Calculated properties

## Li$_2$CdPb (Fm$\bar{3}$m, No. 225)
revPBE results
unit cell volume: 335.0 Å³
number of formula units Z: 4
volume per atom: 20.93 Å³